Simulation summary

GaAl3N2Bi2 (Cmm2, orthorhombic) was studied in HSE06 hybrid DFT, where its unit cell volume equals 318.3 Å³ and its number of formula units Z equals 2.
Within SG4, Hf2N2S (I4/mmm) is found to have a unit cell volume (10 atoms) of 196.3 Å³.
Within DFT (PBE), NaAuSe (P4/nmm) is found to have a unit cell volume of 133.2 Å³ and a number of formula units Z of 2.
CaSnTe2 (C2/m) was studied in HSE06 hybrid DFT, where its unit cell volume equals 259.3 Å³ and its number of formula units Z equals 2.
WIrNiSi3 (Pmm2) was studied in HISS, where its unit cell volume (6 atoms) equals 89.13 Å³.
Within HSE06 hybrid DFT, PtZnP6 (Pn-3) is found to have a unit cell volume (Z = 4) of 555.2 Å³.
Within PET-OMat-S+D3(BJ) (machine-learned potential), InGaAlN3 (P21, monoclinic) is found to have a unit cell volume (Z = 2) of 147.8 Å³.
InGaN2 (P-4m2, tetragonal) was studied in r2SCAN meta-GGA, where its unit cell volume equals 53.63 Å³ and its number of formula units Z equals 1.
ordered Ge0.25Si0.75O2 (P312, trigonal) was studied in rigid-ion Morse (force field), where its unit cell volume equals 423.2 Å³, its number of atoms in the cell equals 24 and its volume per atom equals 17.63 Å³.
Within r2SCAN meta-GGA, C14 Laves phase Mo2Ni3Si is found to have a unit cell volume of 144.4 Å³ and a number of atoms in the cell of 12.
ordered GaSb0.25As0.75 (P63mc, hexagonal) was studied in DFT-LDA, where its unit cell volume (16 atoms) equals 377.2 Å³.
HfV3C (Pnma) was studied in r2SCAN meta-GGA, where its unit cell volume (Z = 4) equals 256.6 Å³ and its volume per atom equals 12.83 Å³.
cubic spinel Mn3O4 (Fd-3m, cubic) was studied in PET-OMat-S (machine-learned potential), where its unit cell volume equals 659.9 Å³, its number of atoms in the cell equals 56 and its volume per atom equals 11.78 Å³.
Hf3CO2 (Immm) was studied in CHGNet 0.3.0 (machine-learned potential), where its unit cell volume (Z = 2) equals 150.2 Å³ and its volume per atom equals 12.52 Å³.
MnPdGe (P-62m, hexagonal) was studied in r2SCAN meta-GGA, where its unit cell volume equals 138.5 Å³ and its number of formula units Z equals 3.
D022 TaAl3 (I4/mmm, tetragonal) was studied in HSE06 hybrid DFT, where its unit cell volume equals 125.0 Å³ and its number of atoms in the cell equals 8.